Simulation summary

Within WC, NaLi2AgI4 in I-42m is found to have an enthalpy of formation of -1.23 eV atom⁻¹.